Simulation summary

TcAg2I6 (R-3) was studied in r2SCAN+rVV10, where its hole effective mass mh* in the (001) plane equals 1.6 mₑ and its mh* (∥ c) equals 1.9 mₑ.

SnAg2KF8 (P2/m) was studied in r2SCAN, where its hole effective mass along [010] equals 12 mₑ and its effective mass of holes at 2° to the ab-plane normal equals 18 mₑ.

Within r2SCAN, K3TiO3(NH2) (P-1) is found to have a hole mass 6° off the bc-plane normal of 31 mₑ and a mh* at 15° from [01−1] of 38 mₑ.

Co2RbF6 (C2/m) was studied in r2SCAN+U, where its hole effective mass along [010] equals 2.7 mₑ.

BaCaS2 (P4/nmm) was studied in r2SCAN+rVV10, where its hole effective mass mh* in the (001) plane equals 0.77 mₑ and its mh* (∥ c) equals 3.0 mₑ.

Within r2SCAN+rVV10, C14H15FN2O2S (P-1) is found to have a mh* at 8° from [110] of 15 mₑ and a mh* at 8° from [1−10] of 38 mₑ.

NaYCd2O4 (I4/mmm) was studied in r2SCAN, where its hole effective mass mh* in the (001) plane equals 1.8 mₑ and its mh* (∥ c) equals 0.64 mₑ.

ordered Cs1.5Rb0.5CuP (Pm) was studied in r2SCAN+rVV10, where its mh* at 5° from [10−1] equals 1.0 mₑ, its hole effective mass along [010] equals 1.1 mₑ and its hole effective mass along [101] equals 4.3 mₑ.